| formula | symmetry | functional | result |
|---|---|---|---|
| CaBi2O6 | P-31m | r²SCAN | unit cell volume (Z = 1) 132.7 Å³; volume per atom 14.74 Å³ |
| In$_{2}$O | Pn$\bar{3}$m | LAK | unit cell volume 133.5 Å³; number of formula units Z 2 |
| SnCu$_{2}$Dy$_{2}$ | P4/mbm | r²SCAN | conventional cell volume 206.5 Å³; number of formula units Z 2 |
| Pb$_{3}$SeTe$_{2}$ | Immm | GGA-PBEsol | conventional cell volume 380.8 Å³; number of atoms in the cell 12 |
| alpha-AuTi | - | DFT-LDA | unit cell volume (Z = 2) 64.44 Å³ |
| Co3PtNi4 | Cm | EAM (force field) | unit cell volume 181.3 Å³; number of atoms in the cell 16; volume per atom 11.33 Å³ |
| 2H-GaP | - | MACE-MPA-0 (machine-learned potential) | volume of the unit cell 83.96 Å³; number of atoms in the cell 4 |
| ilmenite-type TiNiO$_{3}$ | - | PET-OMATPES (a learned potential that was trained on r²SCAN), at its own relaxed structure and not DFT's | conventional cell volume (hexagonal axes) 300.6 Å³; number of atoms in the cell 30; volume per atom 10.02 Å³ |
| Ru$_{3}$Hf$_{3}$GeSb$_{2}$ | P$\bar{6}$2m | r²SCAN | volume of the unit cell (Z = 1) 159.8 Å³ |
| Al$_{3}$W$_{3}$Nb$_{2}$TaTi$_{3}$ | Imm2 | mBEEF | unit cell volume (24 atoms) 384.4 Å³ |
| pyrite-type SiAs$_{2}$ | Pa$\bar{3}$ | r²SCAN | volume of the unit cell (12 atoms) 222.0 Å³ |
| ZrHfO$_{2}$ | P321 | GGA-PBEsol | cell volume 149.0 Å³; number of formula units Z 3; volume per atom 12.42 Å³ |
| PdCo$_{3}$Fe | P$\bar{1}$ | EAM (force field) | unit cell volume (Z = 4) 241.9 Å³ |
| Al$_{7}$ScMg$_{5}$Si$_{5}$N$_{18}$ | P1 | r²SCAN | volume of the unit cell 385.2 Å³; number of formula units Z 1 |
| Ta3NbN4 | P3m1 | GGA-PBE | cell volume 105.4 Å³; number of formula units Z 1 |
| VZrSi | P4/nmm | r²SCAN | unit cell volume 97.87 Å³; number of formula units Z 2; volume per atom 16.31 Å³ |
| Heusler SnCo$_{2}$Hf | - | GGA-PBEsol | cell volume (16 atoms) 234.3 Å³ |
| ZnHg$_{2}$S$_{3}$ | Cc | r²SCAN+rVV10 | cell volume 558.0 Å³; number of atoms in the cell 24 |
| AlBaGe | P$\bar{6}$m2 | PBE+D3(BJ) | unit cell volume (Z = 1) 83.10 Å³ |
| Al$_{4}$CuPt$_{2}$ | R$\bar{3}$m | SevenNet-0 (machine-learned potential) | cell volume (hexagonal axes, Z = 3) 323.6 Å³ |
| MoHf$_{2}$C$_{3}$ | P$\bar{3}$m1 | r²SCAN | cell volume V 70.02 Å³; number of formula units Z 1 |
| wolframite WNiO$_{4}$ | - | r²SCAN0 | conventional cell volume (12 atoms) 126.4 Å³ |
| CsK2Nb3O9 | P3m1 | PET-OMat-S (machine-learned potential) | conventional cell volume 216.2 Å³; number of formula units Z 1 |
| AlRhTm | Pnma | r²SCAN | conventional cell volume (12 atoms) 220.3 Å³; volume per atom 18.36 Å³ |
| Np$_{3}$CmO$_{8}$ | R$\bar{3}$m | r²SCAN | unit cell volume (hexagonal axes) 479.2 Å³; number of atoms in the cell 36 |
| GaIn$_{4}$Sb$_{5}$ | I$\bar{4}$ | PET-MAD-S 1.6 (machine-learned potential) | conventional cell volume 673.4 Å³; number of formula units Z 2 |
| MoW | Ama2 | SCAN | volume of the unit cell 253.2 Å³; number of formula units Z 8 |
| Cr$_{3}$Zn$_{2}$O$_{8}$ | R$\bar{3}$m | r²SCAN+U | unit-cell volume (hexagonal axes, Z = 3) 414.2 Å³ |
| LiAgCrF6 | P312 | HSE | unit-cell volume (9 atoms) 120.6 Å³ |
| Cd5ZnO6 | C2/m | r²SCAN+D3(BJ)-ATM | volume of the conventional unit cell (Z = 2) 297.1 Å³ |
| FePbBa$_{2}$O$_{6}$ | P4mm | r²SCAN | volume of the conventional unit cell (Z = 1) 141.7 Å³ |
| MgNb12PbSi4C6 | P-6 | r²SCAN | conventional cell volume 350.2 Å³; number of atoms in the cell 24; volume per atom 14.59 Å³ |